Crystal & Symmetry & Theory & Remark & Result \\
\hline
Ti2Nb3Tc & P4/mmm & r2SCAN & - & cell volume V 100.7 Å³; number of atoms in the cell 6 \\
monoclinic TaNi7 & #12 & r2SCAN & - & unit-cell volume 180.7 Å³; number of atoms in the cell 16; volume per atom 11.29 Å³ \\
hexagonal MnSn & #191 & PET-OMat-S (machine-learned potential) & - & unit cell volume (Z = 3) 111.0 Å³; volume per atom 18.49 Å³ \\
orthorhombic OsSbP & #31 & r2SCAN & - & cell volume 108.5 Å³; number of atoms in the cell 6; volume per atom 18.08 Å³ \\
monoclinic NbRu4Mo & #12 & MACE-MPA-0 (machine-learned potential) & - & unit cell volume 181.4 Å³; number of atoms in the cell 12 \\
Fe3C-type Pd3Si & - & PET-MAD (a learned potential that was trained on r2SCAN), at its own relaxed structure and not DFT's & - & unit-cell volume (16 atoms) 233.9 Å³ \\
rhombohedral MgGe2 & #166 & MS-B86bl & - & unit-cell volume (hexagonal axes) 188.7 Å³; number of formula units Z 3 \\
monoclinic RbBr3 & #10 & r2SCAN+rVV10 & - & unit cell volume 161.0 Å³; number of formula units Z 1 \\
monoclinic CoVF8 & #4 & r2SCAN+U & - & unit cell volume 272.4 Å³; number of formula units Z 2; volume per atom 13.62 Å³ \\
tetragonal CsGaCl4 & #121 & PBE & - & volume of the unit cell 488.8 Å³; number of formula units Z 2 \\
Tl24MgHg7Br40 & I-4m2 & HSEsol & - & unit-cell volume 4559 Å³; number of formula units Z 2 \\
tetragonal Mg4CuSi & #97 & HSE06 & - & conventional cell volume (12 atoms) 224.5 Å³ \\
rhombohedral Si7Ge2Sn5 & #160 & MACE-MPA-0 (machine-learned potential) & - & unit cell volume (hexagonal axes, 42 atoms) 1085 Å³ \\
trigonal KSrInCl6 & #163 & r2SCAN+rVV10 & - & cell volume (18 atoms) 550.3 Å³ \\
tetragonal K2Ag(CN)2 & #139 & r2SCAN & - & unit cell volume (28 atoms) 674.5 Å³ \\
rhombohedral Pd5Sn & #155 & vdW-DF3-opt2 & - & unit cell volume (hexagonal axes, Z = 3) 281.2 Å³ \\
trigonal Zn2SSe & #156 & PBE & - & unit cell volume 87.15 Å³; number of formula units Z 1 \\
tetragonal TiVF8 & #123 & r2SCANh & - & volume of the unit cell (10 atoms) 122.4 Å³ \\
tetragonal AgCu2TiS4 & #121 & r2SCAN & - & unit cell volume (16 atoms) 315.5 Å³ \\
tetragonal Y5Te4I & #87 & r2SCAN+rVV10 & - & unit cell volume (20 atoms) 592.8 Å³; volume per atom 29.64 Å³ \\
tetragonal In2GaAlAs4 & #82 & PBEsol & - & unit cell volume (16 atoms) 404.3 Å³ \\
orthorhombic NaLaZr2O6 & #44 & r2SCAN & - & volume of the unit cell 270.4 Å³; number of formula units Z 2 \\
monoclinic Ca(OH)2 & #8 & r2SCAN+D3 & - & unit-cell volume 96.00 Å³; number of formula units Z 2 \\
Cr2FePd2 & Cmcm & MACE-MPA-0 (machine-learned potential) & doubtful: it relaxed to a cell whose proportions differ from the given one's by over 8% & conventional cell volume (Z = 4) 269.4 Å³ \\
tetragonal Hf2FeCu & #123 & HISS & - & unit-cell volume (4 atoms) 64.69 Å³ \\
Ag3Sn & Pm-3m & r2SCAN & - & unit-cell volume (4 atoms) 75.33 Å³ \\
Rb2HgSiSe4 & I-42m & HSE06 & - & unit cell volume 484.2 Å³; number of atoms in the cell 16; volume per atom 30.27 Å³ \\
cubic Mo3Co3N & #227 & r2SCANh & - & unit cell volume (Z = 16) 1344 Å³ \\
Ta4NbSi3 & I4/mcm & r2SCAN & - & unit-cell volume 505.0 Å³; number of formula units Z 4 \\
tetragonal LuPt3Ge & #99 & PBEsol & - & unit cell volume 91.01 Å³; number of formula units Z 1; volume per atom 18.20 Å³ \\
orthorhombic TaPt & #51 & PET-OMAD-S (machine-learned potential) & - & volume of the conventional unit cell (4 atoms) 63.69 Å³ \\
cubic Y4PtIn & #216 & r2SCAN & - & unit cell volume 2610 Å³; number of atoms in the cell 96 \\